Calculated properties

We ran DFT-r2SCAN on tetragonal Mn₃Pd₅ intermetallic [P4/mmm, No. 123] (remark: metallic, and in good metals electrons carry most of the heat) and found that its Pugh ratio (K/G) is 2.39, its P-wave velocity V_P is 4.88 km/s, its transverse sound velocity is 2.53 km/s, its mean acoustic wave velocity is 2.83 km/s, its θ_D is 343 K and its minimum lattice thermal conductivity is 0.92 W/(m K). We ran r2SCAN+rVV10 on tetragonal SrLa₅Te₈ (strontium lanthanum telluride) [I4̄, No. 82] (remark: metallic, and in good metals electrons carry most of the heat) and found that its Pugh ratio (K/G) is 1.95, its P-wave velocity V_P is 3.66 km/s, its transverse sound velocity is 2.02 km/s, its mean acoustic wave velocity is 2.25 km/s, its θ_D is 210 K and its minimum lattice thermal conductivity is 0.42 W/(m K). When MnTi2S6 [P-3m1] is calculated with r2SCAN+rVV10, the Pugh ratio (K/G) is 1.39, the P-wave velocity V_P is 4.90 km/s, the transverse sound velocity is 2.97 km/s, the mean acoustic wave velocity is 3.28 km/s, the θ_D is 367 K and the minimum lattice thermal conductivity is 0.85 W/(m K). We ran DFT-r2SCAN on rhombohedral Sc₄PdPt₂Ag intermetallic [R3̄m, No. 166] (remark: metallic, and in good metals electrons carry most of the heat) and found that its Pugh ratio (K/G) is 3.17, its P-wave velocity V_P is 4.50 km/s, its transverse sound velocity is 2.12 km/s, its mean acoustic wave velocity is 2.39 km/s, its θ_D is 270 K and its minimum lattice thermal conductivity is 0.70 W/(m K). We ran r2SCAN+rVV10 on triclinic Mg₂In₂Bi₃ intermetallic [P1̄, No. 2] (remark: metallic, and in good metals electrons carry most of the heat) and found that its Pugh ratio (K/G) is 2.78, its P-wave velocity V_P is 2.76 km/s, its transverse sound velocity is 1.36 km/s, its mean acoustic wave velocity is 1.53 km/s, its θ_D is 148 K and its minimum lattice thermal conductivity is 0.32 W/(m K). When monoclinic La₃Cu₂Ag₂ intermetallic [C2/m, No. 12] is calculated with DFT-r2SCAN (remark: metallic, and in good metals electrons carry most of the heat), the Pugh ratio (K/G) is 4.31, the P-wave velocity V_P is 3.24 km/s, the transverse sound velocity is 1.36 km/s, the mean acoustic wave velocity is 1.54 km/s, the θ_D is 156 K and the minimum lattice thermal conductivity is 0.38 W/(m K). When triclinic BaAu₂SiSeS₃ [P1, No. 1] is calculated with r2SCAN+rVV10, the Pugh ratio (K/G) is 3.09, the P-wave velocity V_P is 2.95 km/s, the transverse sound velocity is 1.40 km/s, the mean acoustic wave velocity is 1.58 km/s, the θ_D is 161 K and the minimum lattice thermal conductivity is 0.38 W/(m K). We ran DFT-r2SCAN on Cu3MnSe4 [P-43m] (remark: metallic, and in good metals electrons carry most of the heat) and found that its Pugh ratio (K/G) is 1.78, its P-wave velocity V_P is 3.07 km/s, its transverse sound velocity is 1.74 km/s, its mean acoustic wave velocity is 1.93 km/s, its θ_D is 206 K and its minimum lattice thermal conductivity is 0.47 W/(m K).